First-principles data

We ran DFT-r2SCAN on orthorhombic Ni2ZrGe [Cmcm] and found that its states at the Fermi level is 0.62 per eV per atom.
When orthorhombic NaZnF3 [Pnma] (at a temperature of 300 K) is calculated with DFT-r2SCAN, the frequency below which heat is carried (50%) is 61 cm-1 and the frequency below which heat is carried (90%) is 318 cm-1.
When Ca2ZnP2 [Cmc21] is calculated with DFT-r2SCAN, the distance to the next valence band is 0.05 eV.
We ran DFT-r2SCAN on ZrPd3Au4 [Immm] and found that its unscreened plasma energy of free electrons is 4.51 eV, its least unscreened plasma energy over polarisations is 3.17 eV, its sunlight absorbed by an opaque piece is 41 %, its daylight through a 10 nm film is 13 %, its width of hyperbolic range is 0.00 eV and its mean interband ε2 from 800 to 2500 nm is 28.